{"compound": "Pt2NI", "space_group": "P-4m2", "method": "MACE-MPA-0 (machine-learned potential)", "unit cell volume (Z = 1) [Å³]": 77.15}
{"compound": "Hg4CdTe5", "space_group": "P3m1", "method": "r²SCAN+rVV10", "volume of the unit cell [Å³]": 695.2, "number of formula units Z": 2, "volume per atom [Å³]": 34.76}
{"compound": "Zr2Co2Pb", "space_group": "Cmmm", "method": "r²SCAN", "volume of the unit cell [Å³]": 182.9, "number of atoms in the cell": 10}
{"compound": "V5Mo", "space_group": "Cmmm", "method": "LDA", "cell volume V (12 atoms) [Å³]": 155.5}